r²SCAN run on Pd₂CoSn₄ intermetallic (C2/m, monoclinic), ε_biax = +1.5% in the (001) plane finished: maximum first-shell Pd–neighbour separation r_max = 3.410 angstrom, out-of-plane strain normal to (001) = -1.848 %
r²SCAN run on PdPt₄ intermetallic (C2/m, monoclinic), under 8 GPa finished: maximum first-shell Pd–neighbour separation r_max = 2.765 angstrom, volume strain εV = -2.866 %